Simulation summary

TiTe2 (Fd-3m) | HSE06 | cell volume V 1344 Å³ | number of formula units Z 16
orthorhombic Y2TaN3O (Immm) | BEEF-vdW | unit cell volume 193.6 Å³ | number of atoms in the cell 14
tetragonal Au4ZrS4 (I-42m) | PBE | unit cell volume 418.9 Å³ | number of atoms in the cell 18
tetragonal ZrRu2Si2 (I4/mmm) | r²SCAN+SOC | unit cell volume 155.1 Å³ | number of atoms in the cell 10
tetragonal VMnGa (I4mm) | PBEsol | volume of the unit cell (Z = 2) 73.92 Å³
tetragonal MoWO6 (P4mm) | LDA | unit-cell volume 109.0 Å³ | number of formula units Z 1
cubic NiRuCuSi (F-43m) | r2SCAN | cell volume V 186.4 Å³ | number of formula units Z 4
RbKPtC2 (P3m1) | r2SCAN | cell volume V (Z = 1) 125.7 Å³
1T-NbSe2 (P-3m1) | r²SCAN+D3(BJ) | cell volume V 65.46 Å³ | number of formula units Z 1
zinc-blende ZnSe (F-43m) | PBEsol | cell volume V 179.3 Å³ | number of formula units Z 4 | volume per atom 22.41 Å³
monoclinic HfWTi2Si4 (Pm) | PBEsol | volume of the unit cell (Z = 1) 119.0 Å³
Ti2Ta3N6 (C2/m) | r2SCAN | cell volume 235.8 Å³ | number of atoms in the cell 22 | volume per atom 10.72 Å³
tetragonal Zr6RuRh (I4/mmm) | HSE06 | unit cell volume 320.9 Å³ | number of atoms in the cell 16
NaH (P63/mmc) | r2SCAN | unit cell volume 65.32 Å³ | number of atoms in the cell 4
TlSrSCl (R3m) | r²SCAN+rVV10 | cell volume V (hexagonal axes, Z = 3) 363.2 Å³
hexagonal CdO (P6_3/mmc) | HSE06 | cell volume (Z = 2) 62.06 Å³